DFT results

WC run on tetragonal CuTl₂PS₂ (I4̄m2) finished: cell volume V = 288.9 Å³, number of atoms in the cell = 12
r2SCAN run on monoclinic LaSBr (P2₁/c) finished: cell volume V = 361.6 Å³, number of formula units Z = 4, volume per atom = 30.13 Å³
r2SCAN run on cubic Zr₃₂C₃₁ (Pm3̄m) finished: cell volume V = 837.3 Å³, number of formula units Z = 1
SCAN+rVV10 run on orthorhombic InGaS₃ (Cmc2₁) finished: cell volume V (20 atoms) = 444.2 Å³
CHGNet 0.3.0 (machine-learned potential) run on monoclinic HfO2 (P21/c) finished: cell volume V = 140.5 Å³, number of atoms in the cell = 12, volume per atom = 11.71 Å³
r²SCAN+U run on tetragonal Na₄MnOF₄ (P4/nmm) finished: cell volume V (Z = 2) = 235.2 Å³
r2SCAN run on cubic TaCoSb (F4̄3m) finished: cell volume V = 208.2 Å³, number of atoms in the cell = 12
r2SCAN run on monoclinic Cs₂NaFe(CN)₆ (P2₁/c) finished: cell volume V = 628.2 Å³, number of formula units Z = 2
HSE06 run on rhombohedral Zr₂GaC (R3m) finished: cell volume V (hexagonal axes) = 203.3 Å³, number of formula units Z = 3, volume per atom = 16.95 Å³
r2SCAN run on tetragonal MgCdTe₂ (P4̄m2) finished: cell volume V = 138.0 Å³, number of formula units Z = 1
r2SCAN run on monoclinic CaV₂O₆ (C2/m) finished: cell volume V = 255.1 Å³, number of atoms in the cell = 18, volume per atom = 14.17 Å³
PET-OMat-S (machine-learned potential) run on orthorhombic ZrTiPt₂Si₂ (Pmn2₁) finished: cell volume V = 189.3 Å³, number of formula units Z = 2